Compound; Symmetry; System; Method; Remark; Result; measured
CrAu8; I4/mmm; (110) surface, 12.2 Å film; HSE06; -; total magnetic moment per atom 0.50 Bohr magnetons per atom; -
rock-salt lead selenide; -; (210) facet, outermost layer PbSe, subsurface PbSe, from the bulk band edges; HSE06; -; E_vac − E_CBM 3.86 eV; PbSe (Fm-3m): surface electron affinity 4.2 eV
Na3Ba(O2)4; I4/mmm; -; r2SCAN; -; "400–700 nm absorption cross section per volume of a sphere in water in the small-particle limit 0.26 μm²/μm³; 700–1350 nm absorption cross section per volume of a sphere in water in the small-particle limit 31 μm²/μm³"; -
baddeleyite (zirconium dioxide); -; magnesium substituting for zirconium; HSE06; "the host may rearrange around Mg_Zr(+2); shallow levels aren't counted"; highest thermodynamically stable charge state 2 e; -
Mo3WN2; No. 115; -; HSE12s; -; density of states within about 0.4 eV of the Fermi energy 0.518 states/eV per atom; -
Co2NaF5; No. 63; -; r2SCAN+U; -; formation energy per atom -2.48 eV atom⁻¹; -
rock-salt barium oxide; No. 225; zirconium substituting for barium, 1/16 substitution; r2SCAN-L; -; ΔE_sub 0.24 eV; -
CdRh4Gd; No. 216; -; r2SCAN; -; "volume magnetization μ0M 0.80 T; Fermi-level spin polarization 20 %"; -
Zn2Au; No. 63; -; r2SCAN; -; V/N 15.2 Å³/atom; -
Ni9Hf2Mg; No. 123; -; r2SCAN; -; V/N 12.3 Å³/atom; -
Y2SiMoO8; No. 82; -1.2% biaxial strain parallel to (001); r2SCAN; -; "wavenumber of the lowest-lying optical phonon at the Brillouin zone centre (negative if imaginary) 78.29 cm-1; ⟨ε∞⟩ 4.300; isotropically averaged refractive index n(λ → ∞) 2.074; birefringence n∥ − n⊥ relative to the optic axis -0.081"; -
GaIn3O6; No. 148; gallium vacancy, at (0, 0, 0) on Wyckoff site 3a, growth optimized to form this defect; r2SCAN with HSE06 band edges; -; "E_form at the VBM (q = +2) 4.16 eV; E_form at the VBM (q = +1) 4.87 eV; E_form at the VBM (q = 0) 6.35 eV; E_form at the VBM (q = -2) 9.70 eV; E_form at the VBM (q = -3) 11.85 eV"; -